Calculated properties

r²SCANh gives MnTa2O6 (P42/mnm) a unit cell volume (18 atoms) of 211.0 Å³.
r²SCAN+rVV10 predicts that vacancy-ordered double perovskite Rb2SnBr6 has a unit-cell volume (36 atoms) of 1188 Å³ and a volume per atom of 32.99 Å³.
r²SCAN predicts that YSi5 (P2/m) has a unit-cell volume (72 atoms) of 1475 Å³.
rVV10 gives TaSn2Pt2Se10 (P-3m1) a volume of the unit cell of 363.0 Å³ and a number of atoms in the cell of 15.
PET-OMat-S+D3(BJ) (machine-learned potential) gives HfGe3Si2N8 (Pm) a volume of the conventional unit cell of 175.1 Å³ and a number of formula units Z of 1.
r²SCAN predicts that LaNi8BeSi4 (I4/mcm) has a conventional cell volume (56 atoms) of 677.0 Å³.
r²SCAN gives Sr2Au4GaSi3 (P-4m2) a unit cell volume (10 atoms) of 202.1 Å³.
HISS predicts that V7Sn (I4/mmm) has a cell volume of 221.2 Å³ and a number of formula units Z of 2.
r²SCAN gives SrTiCu (P4/nmm) a volume of the unit cell (48 atoms) of 1347 Å³.
HSE06+D3 gives SiBiSe3 (R-3) a volume of the unit cell (hexagonal axes) of 837.9 Å³, a number of atoms in the cell of 30 and a volume per atom of 27.93 Å³.
HSE predicts that BaAlCu2 (R3m) has a cell volume (hexagonal axes, Z = 3) of 288.2 Å³.
OFR2 gives Li2CdSiSe4 (I-4) a volume of the conventional unit cell of 379.8 Å³, a number of formula units Z of 2 and a volume per atom of 23.74 Å³.